First-principles data

formula; space group; case; method; remark; result
tetragonal Cu4ScY3; P4/mmm; -; PET-OMat-S (machine-learned potential); -; volume per atom 20 Å3/atom
orthorhombic SnYbLi2O4; Imm2; -; HSE06 hybrid DFT; -; calculated E_gap 0.0 eV
Cu2ZnTiS4; I-42m; electrons; HSE06 + SOC; -; "S at carrier concentration 1e+18 cm⁻³ and T = 900 K -715 μV K⁻¹; S at carrier concentration 1e+19 cm⁻³ and T = 900 K -517 μV K⁻¹; S at carrier concentration 1e+20 cm⁻³ and T = 900 K -321 μV K⁻¹; S at carrier concentration 1e+21 cm⁻³ and T = 900 K -142 μV K⁻¹"
orthorhombic RhIrMnV; Pmmm; +4.5% biaxial strain parallel to (001); r2SCAN meta-GGA; doubtful; volume per atom 14 Å3/atom
TlRuTeO6; P312; -; r2SCAN meta-GGA; -; "Vzz(Te) 4.79 ×10²¹ V/m²; Te quadrupolar asymmetry parameter ηQ 0.12; Vzz(O) 8.56 ×10²¹ V/m²; O quadrupolar asymmetry parameter ηQ 0.94; O quadrupolar coupling constant CQ (absolute value) 5.30 MHz; O NQR frequency ν_NQR (highest line) 1.41 MHz"
rhombohedral RhK2Te3O12; R-3m; -; r2SCAN meta-GGA; -; E_f -1.2 eV atom⁻¹
Ge–As–Se glass (30 at.% Ge, 25 at.% As and 45 at.% Se); -; -; r²SCAN+rVV10; "a learned potential made the glass; this method failed its lab check; its conductivities tend to be low"; "AF thermal conductivity at 300 K 0.168 W/(m·K); thermal diffusivity α at 300 K 0.118 mm²/s"
orthorhombic Li2ZnGeO4 (lithium zinc germanate); Pmn2_1; -; r²SCAN shifted to the HSE06 gap; -; "na(589 nm) 1.76; b-axis refractive index at 589 nm 1.74; refractive index along the c axis at 589 nm 1.75"
monoclinic ZnSnO2; P2_1/m; -; DFT-LDA; -; calculated E_gap 0.9 eV
rhombohedral Ba7NbB6O18; R-3; -; r2SCAN meta-GGA; -; "shear modulus μ 29.3 GPa; Young modulus 76.3 GPa; Poisson coefficient 0.30; ρ 4.89 g/cm3; B 62.1 GPa; universal anisotropy index A^U 0.21"
ScCu4Zn4; I4/mmm; -; r2SCAN meta-GGA; -; "mean Bader atomic volume of scandium 10.2 Å^3; mean Bader atomic volume of copper 14.4 Å^3; mean Bader atomic volume of zinc 13.8 Å^3"
Bi2NiTeO8; Cmmm; -; r²SCAN+U; -; net spin moment 0.0 μB/atom
tetragonal Zn3Mg2SeS4; I-4m2; Zn monovacancy, Wyck. 2a, frac. coords. 0 0 0; r²SCAN with HSE06 band edges; further charges may be stable; 300 K emission peak width (FWHM) for capture of a CBM electron by the -1 charge state 0.40 eV
orthorhombic GdRb2F5; Pnma; -; r2SCAN meta-GGA; -; "Vzz(Rb) 3.13 ×10²¹ V/m²; Rb quadrupolar asymmetry parameter ηQ 0.74; Rb quadrupolar coupling constant CQ (absolute value) 10.1 MHz; Rb NQR frequency ν_NQR (highest line) 5.50 MHz; Vzz(Gd) -11.1 ×10²¹ V/m²; Gd quadrupolar asymmetry parameter ηQ 0.34"
hexagonal Mn2N (dimanganese nitride); P6_3/mmc; -; HSE06 hybrid DFT; -; lowest q = 0 optical phonon frequency ν_opt (minus sign if imaginary) 168.6 cm^-1
monoclinic Zn4Pb6Se4TeS5; Pm; -; PET-MAD-S 1.6 (machine-learned potential); -; volume per atom 26 Å3/atom